First-principles data

compound; symmetry; case; functional; remark; result
Ba2LaAlTe5; Cmc21; -; r2SCAN+rVV10; -; "vibrational Helmholtz free energy at 50 K 18 meV atom⁻¹; vibrational Helmholtz free energy at 100 K 10 meV atom⁻¹; vibrational Helmholtz free energy at 200 K -20 meV atom⁻¹; vibrational Helmholtz free energy at 298 K -62 meV atom⁻¹; vibrational Helmholtz free energy at 600 K -235 meV atom⁻¹; vibrational Helmholtz free energy at 1000 K -525 meV atom⁻¹"
Co2In4LiTi4; P2/m, no. 10; -; BEEF-vdW; -; atomic volume 18 A^3/atom
Al4Cu2Sc5; Pbam, no. 55; -; r2SCAN; -; "electric field gradient (EFG) V_zz at copper nuclei 3.42 ×10²¹ V/m²; η_Q(Cu) 0.46; Cu quadrupolar coupling constant C_Q (absolute value) 18.2 MHz; position of the highest-frequency peak in the copper NQR spectrum 9.41 MHz"
Ba5Nb4O15(0001)/Ag2SeO4(001) interface; -; -; r2SCAN+rVV10 with HSE06 band edges; -; "valence band offset E_v(film) − E_v(substrate) -2.41 eV; conduction band offset E_c(film) − E_c(substrate) -0.34 eV"
Ag3Sn; Imm2, no. 44; -; r2SCAN; -; "minimum Ag–Sn interatomic distance 2.91 angstrom; d_NN(Ag–Ag) 2.93 angstrom"
Co5Ge4Ni2; P3m1, no. 156; -; r2SCAN; -; "mean density of states in a window of roughly ±0.4 eV centred on E_F 0.617 states/eV per atom; spin polarization near the Fermi level -33.72 %; max. atomic spin moment m_s 1.939 μB"
CdIrF6; R-3; on the lattice of HgIrF6; HSE06; -; computed band gap 2.1 eV
cubic GeTe(100)/KHoS2(10-14) interface; -; -; r2SCAN+rVV10; -; "interfacial work of separation 0.63 J m-2; minimum distance across the interface d_min 2.52 angstrom; dipole potential step across the interface 1.12 eV"
Mg3PtN; Pm-3m; -; r2SCAN; -; g(E_F) 0.32 per eV per atom
Ba2CaSrTe4; P2/m, no. 10; -; HSE06; doubtful; electron effective mass m* 0.36 m₀
InO3Si; P-31m, no. 162; -; r2SCAN; -; "electron effective mass in the ab plane 0.53 m₀; m_e*[001] 0.25 m₀"
KLi3O12Ta4; Im-3, no. 204; point defect Ge_Ta, site fraction 1/8; mTASK; -; "total magnetization of the cell 1 μB; max. atomic spin moment m_s 0.127 μB"